Calculated properties

r2SCAN with spin–orbit coupling predicts that Mg3Cr2O8 in C222_1, orthorhombic has a spin magnetisation of 0.16 T.

r2SCAN with spin–orbit coupling predicts that FeNi6Pd in P4/mmm, tetragonal has a spin magnetisation of 0.98 T.

r2SCAN with spin–orbit coupling predicts that V2Ni8Pt in C2/m, monoclinic has a spin magnetisation of 0.22 T.

r2SCAN with spin–orbit coupling predicts that VCoNiZn in P4mm, tetragonal has a spin magnetisation of 0.52 T.